At the HSE06 level, VNi (space group P2/m) (on the lattice of VRh) shows a density of states N(E) averaged over approximately EF ± 0.4 eV of 0.862 states/eV per atom and a max. Γ phonon freq. (computed cell) of 223.9 cm^-1. At the PBEsol level, Al_Pt in CaYPt2 (space group Fm-3m) (1 in 16) shows a density of states N(E) averaged over approximately EF ± 0.4 eV of 0.465 states/eV per atom.